Formula, Space group, Case, Method, Remark, Result
La1 Nb1 O4(010), P2/c, 5.7 Å film, GGA-PBEsol, -, surface ionization energy 6.71 eV
Ca2ZnN, Cmcm, -, r²SCAN, -, interband ε2 (3 eV) 6.5; interband ε2 (5 eV) 3.1
Cl4 H2 O2 Rb2 Se1, Cmc2₁, electrons, HSE06 + SOC, -, Seebeck coefficient at 300 K (doping 1e+18 per cm³) -625 μV/K; Seebeck coefficient at 300 K (doping 1e+19 per cm³) -428 μV/K; Seebeck coefficient at 300 K (doping 1e+20 per cm³) -236 μV/K; Seebeck coefficient at 300 K (doping 1e+21 per cm³) -80 μV/K
Ge2 Pd8 Te1, C2/m, -, r²SCAN, -, plasma frequency 4.36 eV; rms Fermi velocity 6.03 ×10⁵ m/s; resistivity times mean free path 16.3 ×10⁻¹⁶ Ω m²; lowest plasma frequency 3.63 eV; highest plasma frequency 4.78 eV; resistivity times mean free path along best axis 14.4 ×10⁻¹⁶ Ω m²
Ni1 Pt1 Sc3 Ti1, Pmma, 2 + 2 superlattice, HSE06, -, computed band gap 0.00 eV
ordered Mg₂PtIn₀.₅Al₀.₅, P6̄m2, -, r²SCAN, -, wavelength (dip in reflectance) 690 nm; reflectance (dip in reflectance) 52 %
BaNi3Al2, P6/mmm, -, r²SCAN, -, field gradient Vzz (Ba) 14.2 ×10²¹ V/m²; field gradient's asymmetry (Ba) 0.00; quadrupole coupling size (Ba) 80.8 MHz; highest NQR line (Ba) 40.4 MHz; field gradient Vzz (Ni) -1.32 ×10²¹ V/m²; field gradient's asymmetry (Ni) 0.44
Ga2 La1 Sc1, P4/mmm, -1% uniaxial strain along [001], HSE06, -, computed band gap 0.00 eV
Cd1 Mg2 Se6 Zn3, P3m1, -, GGA-PBEsol, -, lowest optical phonon at the zone centre (negative if imaginary) 22.98 cm⁻¹
Co(NO3)2·2H2O, P21/c, -, r2SCAN+U+rVV10, -, mean Bader charge (Co) 1.49 e; mean Bader charge (N) 0.91 e; mean Bader charge (H) 0.64 e; mean Bader charge (O) -0.73 e
B1 Co1 Mn1, Pnma, -, r²SCAN, -, mean Bader basin volume (Mn) 9.4 Å³; mean Bader basin volume (Co) 10.2 Å³; mean Bader basin volume (B) 8.9 Å³
ScPdCu, I4mm, -, r²SCAN, -, permittivity at 633 nm (ε1) 4.6; permittivity at 633 nm (ε2) 6.7
Mg1 O3 Se1, Pnma, Mg self-interstitial, r2SCAN with HSE06 band edges, further charges may be stable, transition level above valence band (+2/0) 2.77 eV; transition level below conduction band (+2/0) 2.84 eV
Ga2 Mg1 S2 Te2, C2, -, BEEF-vdW, -, computed band gap 1.48 eV
C₁₀H₁₀Cl₂HgN₆O₂, P1̄, -, r2SCAN+D3(BJ)-ATM, doubtful, mean electron effective mass 6.28 electron masses
Ge3 O8 Sr2, C2/m, -, r²SCAN, -, electron Frohlich coupling 1.85; electron polaron binding 124 meV; electron polaron mass 0.54 m_e; mean longitudinal polar phonon 66 meV
As3 Ba1 Cu2 Zn2, Cmcm, -, r²SCAN, -, quadrupole coupling size (Cu) 7.66 MHz; highest NQR line (Cu) 4.23 MHz; field gradient Vzz (Zn) 2.59 ×10²¹ V/m²; field gradient's asymmetry (Zn) 0.56; quadrupole coupling size (Zn) 7.65 MHz; highest NQR line (Zn) 2.18 MHz
CsCuTeBr6, C2, -, r2SCAN+rVV10, -, nearest neighbours (Cu–Br) 2.38 Å; nearest neighbours (Te–Br) 2.69 Å; nearest neighbours (Cs–Br) 3.55 Å
Rh5 Sc4 Zn1, P4/mmm, -, r²SCAN, -, elastic constant (C11) 257 GPa; elastic constant (C12) 108 GPa; elastic constant (C13) 104 GPa; elastic constant (C33) 269 GPa; elastic constant (C44) 62.8 GPa; elastic constant (C66) 70.1 GPa
B2 Mo1 O9 Pr2, P1̄, -, HSE06, 4f levels left out, computed least direct gap 4.80 eV
Ca2 Co1 Hf1 O6, P2₁/c, -, r2SCAN+U, -, mean Bader basin volume (Ca) 11.3 Å³; mean Bader basin volume (Co) 6.6 Å³; mean Bader basin volume (Hf) 9.6 Å³; mean Bader basin volume (O) 12.4 Å³
B4 Fe4 H2 Y3, I4/mmm, -, r²SCAN, -, density 5.76 g/cm³; energy above competing phases 31 meV/atom; cohesive energy 5.10 eV/atom; states at Fermi level 0.36 per eV per atom
Lu7 O12 Y1, I2₁2₁2₁, -, r²SCAN, -, largest Pockels coefficient 0.13 pm/V; largest n3r 0.97 pm/V; largest n3r over the permittivity along the field 0.08 pm/V
C₃₄H₂₄N₆O₁₀Zn₂, P1̄, -, r2SCAN+rVV10, -, elastic constant (C11) 17.4 GPa; elastic constant (C12) 15.0 GPa; elastic constant (C13) 15.7 GPa; elastic constant (C22) 23.1 GPa; elastic constant (C23) 22.8 GPa; elastic constant (C33) 49.1 GPa
BaCaPd, P21/m, on the lattice of BaCaNi, PET-OMat-S (machine-learned potential), without LO-TO splitting, highest zone-center phonon frequency 185 cm⁻¹
W₃Hf/a-Al₂O₃ gate stack, -, -, r²SCAN, a learned potential made the glass, work function of the parted electrode 3.643 eV; unrelaxed work of separation 2.764 J/m²
bytízite (Cu₃SbSe₃), -, -, "HSE06, corrected for spin-orbit coupling", -, computed least direct gap 1.68 eV
As1 Ba2 Mg1 P1, Cmc2₁, -, r²SCAN, -, formation energy -1.23 eV per atom
Al2 Br8 Hg1, C2/m, -, HSE06, -, computed band gap 3.18 eV
Ba1 Ca1 Ge1 O4, P2₁/m, holes, r2SCAN + SOC, -, Seebeck coefficient at 900 K (doping 1e+18 per cm³) 772 μV/K; Seebeck coefficient at 900 K (doping 1e+19 per cm³) 574 μV/K; Seebeck coefficient at 900 K (doping 1e+20 per cm³) 375 μV/K; Seebeck coefficient at 900 K (doping 1e+21 per cm³) 172 μV/K
Ba1 N4 Zn1 Zr2, Cmcm, -, r2SCAN shifted to the HSE06 gap, -, computed onset above band gap 0.46 eV; onset of direct absorption at 10 per μm 2.87 eV; direct absorption at 589 nm 1.4 per μm; efficiency of an ideal solar cell 0.5 μm thick by direct absorption 19.6 %
Cd1 Sc1 Te3 Tl1, P2₁/m, -, r2SCAN+rVV10, -, energy above hull 50 meV/atom; cohesive energy 3.41 eV/atom; density 6.47 g/cm³; formation energy with spin-orbit coupling -0.812 eV/atom